DFT results

HSE06 gives La3Y13O24 (No. 1) a computed least direct gap of 5.42 eV and a computed band gap with spin-orbit coupling of 5.31 eV. HSE06 predicts that LaInIrO6 (No. 163) has a computed least direct gap of 1.98 eV. HSE06 predicts that AgPtAuF6 (No. 163) has a computed least direct gap of 2.68 eV, a computed band gap with spin-orbit coupling of 2.31 eV and a computed least direct gap with spin-orbit coupling of 2.31 eV. HSE06 gives Ca2La3NpN6 (P-1) a computed least direct gap of 1.07 eV. HSE06 predicts that AcGaO3 (No. 221) has a computed least direct gap of 5.15 eV. HSE06 gives Y2UO6 (No. 71) a computed least direct gap of 3.19 eV, a computed band gap with spin-orbit coupling of 2.99 eV and a computed least direct gap with spin-orbit coupling of 3.09 eV. r2SCAN+rVV10 gives CdS2 (No. 58) a computed least direct gap of 1.45 eV. r2SCAN+U+rVV10 gives Tl2CoCl2F2 (No. 12) a computed least direct gap of 3.31 eV and a computed band gap with spin-orbit coupling of 3.22 eV. HSE06 gives CuCd2AlTe4 (I-42m) a computed least direct gap of 1.84 eV. HSE06 predicts that CuMgPtO4 (No. 74) has a computed least direct gap of 2.18 eV. HSE06 predicts that Rb2Pt(OH)6 (No. 147) has a computed least direct gap of 4.66 eV, a computed band gap with spin-orbit coupling of 4.65 eV and a computed least direct gap with spin-orbit coupling of 4.65 eV. HSE06 predicts that BaLaGaO4 (P212121) has a computed least direct gap of 5.66 eV and a computed band gap with spin-orbit coupling of 5.64 eV. HSE06 gives (CO2)(Cl2) (No. 12) a computed least direct gap of 4.76 eV and a computed band gap with spin-orbit coupling of 4.57 eV. HSE06 predicts that cesium trifluoromethoxide (No. 14) has a computed least direct gap of 8.06 eV. HSE06 gives Cs2PaI5Br (I4mm) a computed least direct gap of 3.24 eV. HSE06 predicts that sulvanite-type copper vanadium telluride has a computed least direct gap of 1.34 eV and a computed band gap with spin-orbit coupling of 1.00 eV.